Crystal  Symmetry  System  Method  Remark  Result
rhombohedral MoWRu6Ge8  R3  -  PBEsol  -  enthalpy of formation -0.24 eV atom⁻¹
tetragonal La5Ru2Sb  I4/mcm  -  r2SCAN  -  Sb 5s orbital occupancy per atom 1.5; EF-referenced center of mass of the occupied Sb 5s partial DOS -9.43 eV; Sb 5p orbital occupancy per atom 3.7; EF-referenced center of mass of the occupied Sb 5p partial DOS -2.71 eV
monoclinic Ba2CdGa2O6  C2/m  -  PBEsol  doubtful  hole conductivity effective mass (directional harmonic mean) 1.287 m0
cubic BaInO3(211) slab  Pm-3m  -  r2SCAN  -  surface formation energy 0.84 J/m^2
Mg8IrCu2  C2/m  -  r2SCAN  -  volume 18.1 Å3/atom
tetragonal LaAu2InGa  P4/nmm  -  r2SCAN  -  D(EF) with spin-orbit interaction 0.54 per eV per atom
amorphous zirconium lanthanum magnesium hafnium oxynitride (Zr0.34La0.31Mg0.24Hf0.11O1.332N0.182)  -  -  r2SCAN+rVV10  a learned potential made the glass  specific mass 5.83 g/cm^3
monoclinic TaMo2S3Se3  Cm  (001) in-plane biaxial strain of +1%  v2-sregTM  -  density of states within about 0.2 eV of the Fermi energy 0.337 states/eV per atom
triclinic Na4MnSbO6  P1  -  r2SCAN+U  -  magnetic moment on the manganese atom 3.42 μB
ZrCo2Ni  Cmcm  -  r2SCAN  -  Zr 4d partial density of states at the Fermi level per eV per Zr atom 0.36; Co 3d partial density of states at the Fermi level per eV per Co atom 0.81; Ni 3d partial density of states at the Fermi level per eV per Ni atom 0.30
monoclinic Hg3VTe2F6  C2/m  -  r2SCAN+U shifted to the HSE06 gap  -  real part of the refractive index at 589 nm with the electric field 35° off the a axis 2.12; nb(589 nm) 2.26; 589 nm refractive index for polarization 46° off the c-axis 2.38
TiTa4S10  R3m  -  r2SCAN+rVV10  -  mean atoms-in-molecules (AIM) basin volume for Ti 9.0 Å³; mean atoms-in-molecules (AIM) basin volume for Ta 12.6 Å³; mean atoms-in-molecules (AIM) basin volume for S 23.4 Å³